Q: What does r²SCAN give for CdSn2Se2Te (P3m1) (biaxially strained by -1.5% in the (0001) plane)?
A: The out-of-plane strain ε_⊥ for the (0001) orientation is 1.953 %.

Task: estimate the HSE result for ordered Cd0.75Zn0.25S0.5Te0.5 (R3m) (biaxially strained by -0.5% in the (0001) plane).
Answer: out-of-plane strain ε_⊥ for the (0001) orientation 0.364 %

Task: estimate the r²SCAN result for AuPbBi (P3m1) (biaxially strained by +1% in the (0001) plane).
Answer: out-of-plane strain ε_⊥ for the (0001) orientation -1.029 %

Q: What does r²SCAN+rVV10 give for Nb2MoReSe8 (P3m1) (biaxially strained by -1% in the (0001) plane)?
A: The out-of-plane strain ε_⊥ for the (0001) orientation is 0.323 %.